DFT results

At the DFT-r2SCAN level, an ErAgPb(10-10) slab (No. 189) (a half-occupied layer of ErAgPb termination above Ag) shows an Er surface-atom displacement along the outward normal, referenced to the slab center of -0.24 Å, an Ag surface-atom displacement along the outward normal, referenced to the slab center of -0.40 Å and a Pb surface-atom displacement along the outward normal, referenced to the slab center of 0.46 Å.
At the DFT-PBEsol level, Ni<sub>4</sub>CuAl<sub>3</sub> (No. 123) shows a lowest optical phonon frequency at Γ (imaginary shown as negative) of 116.4 1/cm.
At the HISS level, ordered Mg<sub>0.8</sub>Zn<sub>0.2</sub>Se (No. 160) ([1-100] axis strained uniaxially by -1.5%) shows a calculated E<sub>g</sub> of 3.4 eV.
According to DFT (LDA), Al4P3As (P-4m2) (+2% biaxial strain in the (001) plane, other dimensions held) has a calculated E<sub>g</sub> of 1.4 eV.